| compound | space group | functional | E_form [eV/atom] |
|---|---|---|---|
| Sc2MnCoO6 | P31m | r2SCAN+U | -2.75 |